Computed values

Li2Si3O7 (space group Pbcm), at 600 K / DFT-r2SCAN / frequency at 50% cumulative lattice thermal conductivity 125 cm^-1 / frequency at 90% cumulative lattice thermal conductivity 548 cm^-1
spinel Y2MgSe4, at T = 300 K / r2SCAN+rVV10 / frequency at 50% cumulative lattice thermal conductivity 33 cm^-1 / frequency at 90% cumulative lattice thermal conductivity 95 cm^-1
LaYZn2As2O2 (space group P4mm), at 600 K / DFT-r2SCAN / frequency at 50% cumulative lattice thermal conductivity 63 cm^-1 / frequency at 90% cumulative lattice thermal conductivity 380 cm^-1
Mg2FeSbO6 (space group R3), at 600 K / r2SCAN+U / frequency at 50% cumulative lattice thermal conductivity 83 cm^-1 / frequency at 90% cumulative lattice thermal conductivity 167 cm^-1
BiMgVO5 (space group P21/c), at 300 K / DFT-r2SCAN / frequency at 50% cumulative lattice thermal conductivity 39 cm^-1 / frequency at 90% cumulative lattice thermal conductivity 146 cm^-1
CuMgZn2Se4 (space group I-42m, no. 121), at T = 300 K / DFT-r2SCAN / frequency at 50% cumulative lattice thermal conductivity 36 cm^-1 / frequency at 90% cumulative lattice thermal conductivity 82 cm^-1
LaLuO3 (space group R-3, no. 148), at T = 300 K / DFT-r2SCAN / frequency at 50% cumulative lattice thermal conductivity 47 cm^-1 / frequency at 90% cumulative lattice thermal conductivity 135 cm^-1
AlCrGeO6 (space group P42nm), at 300 K / r2SCAN+U / frequency at 50% cumulative lattice thermal conductivity 105 cm^-1 / frequency at 90% cumulative lattice thermal conductivity 279 cm^-1
MgBeSe2 (space group Cm, no. 8), at T = 300 K / DFT-r2SCAN / frequency at 50% cumulative lattice thermal conductivity 59 cm^-1 / frequency at 90% cumulative lattice thermal conductivity 132 cm^-1
Y4N2Se2S (space group C2/m), at 600 K / DFT-r2SCAN / frequency at 50% cumulative lattice thermal conductivity 61 cm^-1 / frequency at 90% cumulative lattice thermal conductivity 182 cm^-1
Sr5Ga2N4 (space group Cmce, no. 64), at T = 600 K / DFT-r2SCAN / frequency at 50% cumulative lattice thermal conductivity 43 cm^-1 / frequency at 90% cumulative lattice thermal conductivity 131 cm^-1
Ga2Te2S (space group Cc, no. 9), at T = 600 K / r2SCAN+rVV10 / frequency at 50% cumulative lattice thermal conductivity 25 cm^-1 / frequency at 90% cumulative lattice thermal conductivity 78 cm^-1
Y4OsBr4 (space group C2/c, no. 15), at T = 300 K / r2SCAN+rVV10 / frequency at 50% cumulative lattice thermal conductivity 33 cm^-1 / frequency at 90% cumulative lattice thermal conductivity 105 cm^-1
ordered CuGaTe1.5Se0.5 (space group C2, no. 5), at T = 600 K / r2SCAN+rVV10 / frequency at 50% cumulative lattice thermal conductivity 34 cm^-1 / frequency at 90% cumulative lattice thermal conductivity 75 cm^-1
tetragonal FeCr2O4, at T = 600 K / r2SCAN+U / frequency at 50% cumulative lattice thermal conductivity 73 cm^-1 / frequency at 90% cumulative lattice thermal conductivity 271 cm^-1
ordered MoTe1.5Se0.5 (space group P3m1, no. 156), at T = 600 K / r2SCAN+rVV10 / frequency at 50% cumulative lattice thermal conductivity 57 cm^-1 / frequency at 90% cumulative lattice thermal conductivity 101 cm^-1
Nd2MgSnO6 (space group P2_1/c, no. 14), at T = 600 K / DFT-r2SCAN / frequency at 50% cumulative lattice thermal conductivity 53 cm^-1 / frequency at 90% cumulative lattice thermal conductivity 177 cm^-1
MgMoN2 (space group P63/mmc), at 600 K / DFT-r2SCAN / frequency at 50% cumulative lattice thermal conductivity 186 cm^-1 / frequency at 90% cumulative lattice thermal conductivity 303 cm^-1
Sr3Al3Ge2SbO14 (space group P321, no. 150), at T = 600 K / DFT-r2SCAN / frequency at 50% cumulative lattice thermal conductivity 62 cm^-1 / frequency at 90% cumulative lattice thermal conductivity 355 cm^-1
InGaIrO6 (space group P-31c, no. 163), at T = 600 K / DFT-r2SCAN / frequency at 50% cumulative lattice thermal conductivity 64 cm^-1 / frequency at 90% cumulative lattice thermal conductivity 144 cm^-1
WMoS4 (space group P-6m2), at 600 K / r2SCAN+rVV10 / frequency at 50% cumulative lattice thermal conductivity 110 cm^-1 / frequency at 90% cumulative lattice thermal conductivity 156 cm^-1
RhPSe (space group P2_13, no. 198), at T = 600 K / DFT-r2SCAN / frequency at 50% cumulative lattice thermal conductivity 93 cm^-1 / frequency at 90% cumulative lattice thermal conductivity 159 cm^-1
ZnIn2SnSb4 (space group I-42m, no. 121), at T = 600 K / r2SCAN+rVV10 / frequency at 50% cumulative lattice thermal conductivity 29 cm^-1 / frequency at 90% cumulative lattice thermal conductivity 75 cm^-1
Sb2O5 (space group C2/c, no. 15), at T = 600 K / DFT-r2SCAN / frequency at 50% cumulative lattice thermal conductivity 76 cm^-1 / frequency at 90% cumulative lattice thermal conductivity 194 cm^-1